1. NiAl (C2/m, no. 12), on the lattice of AlCu: PBE calculated band gap 0.00 eV; vs measured: unstrained NiAl (CsCl structure, Pm-3m): band gap 0 eV (metallic, no gap)